DFT results

crystal & space group & functional & remark & result \\
\hline
In2GaAlN4 & P21 & PET-MAD-S 1.6 (machine-learned potential) & - & unit cell volume 208.4 Å³; number of atoms in the cell 16; volume per atom 13.02 Å³ \\
TaTi3C4 & Pm-3m & DFT (PBEsol) & - & conventional cell volume 81.52 Å³; number of formula units Z 1 \\
As$_{2}$GaN$_{3}$ & P3m1 & HSE06 hybrid DFT & doubtful: it relaxed to a cell whose proportions differ from the given one's by over 8% & unit cell volume (Z = 1) 107.5 Å³ \\
La$_{2}$TiS$_{5}$ & Pnma & r2SCAN meta-GGA & - & cell volume 677.4 Å³; number of formula units Z 4; volume per atom 21.17 Å³ \\
Zr$_{4}$Nb$_{2}$C$_{3}$Sb$_{3}$ & C2/c & r2SCAN meta-GGA & - & conventional cell volume 830.4 Å³; number of atoms in the cell 48 \\
In$_{3}$AlN$_{2}$As$_{2}$ & C2 & HSEsol+SOC & - & cell volume V 302.1 Å³; number of atoms in the cell 16; volume per atom 18.88 Å³ \\
TaNb3Sb4 & Pmm2 & DFT (PBE) & - & cell volume 171.4 Å³; number of atoms in the cell 8 \\
In$_{2}$PSb & R$\bar{3}$m & PET-OMat-S (machine-learned potential) & - & cell volume (hexagonal axes) 301.6 Å³; number of formula units Z 3 \\